First-principles data

r²SCAN+rVV10 predicts that LiPtAuZn [I4/mmm] has a theoretical density of 13.62 g/cm^3, an energy relative to competing phases of 32 meV atom⁻¹, a cohesive energy Ec of 3.84 eV atom⁻¹ and a total DOS at the Fermi energy of 0.23 per eV per atom. PBEsol gives CaThNi4 [F-43m, #216] a theoretical density of 9.30 g/cm^3 and a total DOS at the Fermi energy of 0.29 per eV per atom.